DFT results

the 2D heterostructure WSSe/MoTeS was studied in r²SCAN+rVV10 with HSE06 band edges (remark: this method failed a lab check: barrier for holes), where its valence-band edge of MoTeS above that of WSSe equals -0.951 eV. Within r²SCAN+rVV10 with HSE06 band edges, the 2D heterostructure PtSeS/WTe2 (remark: unreliable, as it has next to no gap; this method failed a lab check: barrier for holes) is found to have a valence-band edge of WTe2 above that of PtSeS of 1.79 eV. the 2D heterostructure GaGeTe/phosphorene was studied in r²SCAN+rVV10 with HSE06 band edges (remark: this method failed a lab check: barrier for holes), where its valence-band edge of phosphorene above that of GaGeTe equals 0.005 eV. the 2D heterostructure GaS/ZrNCl was studied in r²SCAN+rVV10 with HSE06 band edges (remark: this method failed a lab check: barrier for holes), where its valence-band edge of ZrNCl above that of GaS equals -0.605 eV. the 2D heterostructure PtS2/SnS2 was studied in r²SCAN+rVV10 with HSE06 band edges (remark: this method failed a lab check: barrier for holes), where its valence-band edge of SnS2 above that of PtS2 equals -0.504 eV. the 2D heterostructure HgI2/MoSSe was studied in r²SCAN+rVV10 with HSE06 band edges (remark: this method failed a lab check: barrier for holes), where its valence-band edge of MoSSe above that of HgI2 equals 0.848 eV. Within r²SCAN+rVV10 with HSE06 band edges, the 2D heterostructure SnSe2/ZnPS3 (remark: this method failed a lab check: barrier for holes) is found to have a valence-band edge of ZnPS3 above that of SnSe2 of -0.222 eV. the 2D heterostructure ZrSeS/MoSeS was studied in r²SCAN+rVV10 with HSE06 band edges (remark: this method failed a lab check: barrier for holes), where its valence-band edge of MoSeS above that of ZrSeS equals -0.0601 eV. the 2D heterostructure ScOBr/CdI2 was studied in r²SCAN+rVV10 with HSE06 band edges (remark: this method failed a lab check: barrier for holes), where its valence-band edge of CdI2 above that of ScOBr equals 1.45 eV. Within r²SCAN+rVV10 with HSE06 band edges, the 2D heterostructure WSi2N4/W0.75Mo0.25S2 (remark: this method failed a lab check: barrier for holes) is found to have a valence-band edge of W0.75Mo0.25S2 above that of WSi2N4 of -0.284 eV.